Simulation summary

At the MEAM (force field) level, TiPt intermetallic [R-3m] shows a total-energy difference E − E_Pmma of 233.8 meV atom⁻¹.